r2SCAN run on Li₂SrPaF₈ (I4̄, no. 82) finished: field gradient Vzz (Sr) = -3.00 ×10²¹ V/m², field gradient's asymmetry (Sr) = 0.00, quadrupole coupling size (Sr) = 22.1 MHz, highest NQR line (Sr) = 3.69 MHz
r2SCAN run on CaMg₃Au (P2₁/m, no. 11) finished: field gradient Vzz (Ca) = -1.82 ×10²¹ V/m², field gradient's asymmetry (Ca) = 0.82, quadrupole coupling size (Ca) = 1.80 MHz, highest NQR line (Ca) = 0.358 MHz
r²SCAN+rVV10 run on C₁₁H₁₀BrN₃O (P1̄, no. 2) finished: field gradient Vzz (O) = -18.2 ×10²¹ V/m², field gradient's asymmetry (O) = 0.23, quadrupole coupling size (O) = 11.3 MHz, highest NQR line (O) = 3.34 MHz, field gradient Vzz (Br) = 74.3 ×10²¹ V/m², field gradient's asymmetry (Br) = 0.08
r2SCAN run on TiCrNi₁₄ (P4/mmm, no. 123) finished: field gradient Vzz (Ti) = -0.68 ×10²¹ V/m², field gradient's asymmetry (Ti) = 0.00, quadrupole coupling size (Ti) = 4.06 MHz, highest NQR line (Ti) = 0.870 MHz, field gradient Vzz (Cr) = 0.40 ×10²¹ V/m², field gradient's asymmetry (Cr) = 0.00
r2SCAN run on Fe15Co (Pm-3m) finished: field gradient Vzz (Co) = 0.00 ×10²¹ V/m²
r2SCAN run on Zr₄CuAl₂ (I4mm, no. 107) finished: field gradient Vzz (Cu) = -1.24 ×10²¹ V/m², field gradient's asymmetry (Cu) = 0.00, quadrupole coupling size (Cu) = 6.62 MHz, highest NQR line (Cu) = 3.31 MHz
r²SCAN+rVV10 run on C20H28MgNa2O26 (C2/m) finished: field gradient Vzz (Na) = 1.05 ×10²¹ V/m², field gradient's asymmetry (Na) = 0.18, quadrupole coupling size (Na) = 2.64 MHz, highest NQR line (Na) = 1.32 MHz, field gradient Vzz (Mg) = -0.33 ×10²¹ V/m², field gradient's asymmetry (Mg) = 0.17
r2SCAN run on Fe₂Sb (P4/nmm, no. 129) finished: field gradient Vzz (Sb) = -6.94 ×10²¹ V/m², field gradient's asymmetry (Sb) = 0.00, quadrupole coupling size (Sb) = 91.1 MHz, highest NQR line (Sb) = 27.3 MHz